Calculated properties

At the r2SCAN+U level, MgMn2O4 (space group Cc) shows an elastic constant C46 of -19.7 GPa. According to r²SCAN, Sr2Zn3Al (space group P-6m2, #187) has an elastic constant C11 of 79.6 GPa, an elastic constant C12 of 30.0 GPa, an elastic constant C13 of 29.6 GPa, an elastic constant C33 of 40.6 GPa and an elastic constant C44 of 24.4 GPa. At the r2SCAN+rVV10 level, PdAs2F8 (space group C2/m, #12) shows an elastic constant C44 of -0.1 GPa, an elastic constant C55 of 2.6 GPa, an elastic constant C66 of 12.3 GPa, an elastic constant C15 of 1.2 GPa, an elastic constant C25 of -1.8 GPa and an elastic constant C35 of 1.2 GPa. At the r²SCAN level, Ba2Cu5Si4 (space group C2/m, #12) (remark: elastically unstable) shows an elastic constant C11 of 123 GPa, an elastic constant C12 of 35.2 GPa, an elastic constant C13 of 48.6 GPa, an elastic constant C22 of 133 GPa, an elastic constant C23 of 41.6 GPa and an elastic constant C33 of 112 GPa. At the r²SCAN level, 6-MnP4 shows an elastic constant C11 of 342 GPa, an elastic constant C12 of 84.4 GPa, an elastic constant C13 of 40.2 GPa, an elastic constant C22 of 313 GPa, an elastic constant C23 of 43.4 GPa and an elastic constant C33 of 313 GPa. At the r²SCAN level, CaBi2TiO6 (space group R3, #146) shows an elastic constant C11 of 166 GPa, an elastic constant C12 of 125 GPa, an elastic constant C13 of 36.7 GPa, an elastic constant C33 of 93.2 GPa, an elastic constant C44 of 30.4 GPa and an elastic constant C14 of 6.4 GPa. At the r²SCAN level, Sc3RhGa3 (space group C2/m) shows an elastic constant C11 of 158 GPa, an elastic constant C12 of 67.9 GPa, an elastic constant C13 of 59.7 GPa, an elastic constant C22 of 132 GPa, an elastic constant C23 of 90.3 GPa and an elastic constant C33 of 134 GPa. At the r2SCAN+rVV10 and r2SCAN level, KLaGeSe4 (space group P21, #4) shows an elastic constant C46 of 0.0 GPa. At the r²SCAN level, SrAgAuZn2 (space group Imm2, #44) shows an elastic constant C44 of 21.9 GPa, an elastic constant C55 of 16.6 GPa and an elastic constant C66 of 16.7 GPa. According to r²SCAN, Mg3PN (space group Pm-3m, #221) has an elastic constant C11 of 209 GPa, an elastic constant C12 of 45.9 GPa and an elastic constant C44 of 89.0 GPa. At the r²SCAN level, SrWN3 (space group C2/m, #12) shows an elastic constant C44 of 73.3 GPa, an elastic constant C55 of 53.4 GPa, an elastic constant C66 of 58.8 GPa, an elastic constant C15 of -0.8 GPa, an elastic constant C25 of 17.5 GPa and an elastic constant C35 of 1.9 GPa. At the r²SCAN level, ZnAl5 (space group Cmmm) shows an elastic constant C44 of 47.0 GPa, an elastic constant C55 of 43.3 GPa and an elastic constant C66 of 46.5 GPa.